r²SCAN gives ThMnCoSb2 [I4/mmm] a magnetic moment of 0.00 μB per formula unit.